First-principles data

compound & symmetry & system & functional & result & measured \\
\hline
Zn2SiO4 & I-42m & at 12 GPa & DFT-HSE06 & calculated energy band gap 4.94 eV & Zn2SiO4 (willemite, R-3) at ambient pressure: band gap = 5.4 eV \\
CaCu$_3$Sn$_2$ & C2/m & - & DFT-r2SCAN & Drude plasma frequency 4.39 eV; square root of the mean-square Fermi velocity 6.49 ×10⁵ m/s; ρ$_{0λ}$ product 17.5 ×10⁻¹⁶ Ω m²; min. plasma freq. 2.89 eV; max. plasma freq. 5.90 eV; figure of merit ρλ along the optimal transport axis 9.96 ×10⁻¹⁶ Ω m² & - \\
Ge$_2$H$_3$Sc$_2$Tb$_2$ & I4/mmm & - & DFT-r2SCAN & E$_{form}$ -0.84 eV/atom & - \\
M-YTaO4 & C2/c & interstitial H & r2SCAN with HSE06 band edges & (+/-) level relative to the valence band maximum 4.05 eV; (+/-) level's depth below the conduction band minimum 1.66 eV & - \\